First-principles data

crystal & theory & remark & pressure [GPa] \\
\hline
amorphous C:H (85 at.% C and 15 at.% H, 2.180 g/cc) & r2SCAN+rVV10 & a learned potential made the glass & 2.9 \\